Simulation summary

| formula | space group | functional | energy above the convex hull [meV/atom] | Fermi-level density of states [per eV per atom] | band-structure Sommerfeld coefficient γ_band [mJ/(mol K²)] | volumetric mass density [g/cm3] |
|---|---|---|---|---|---|---|
| cubic Ru4Er3Ge13 | No. 223 | r2SCAN meta-GGA | 61 | 0.32 | 15.0 | 8.55 |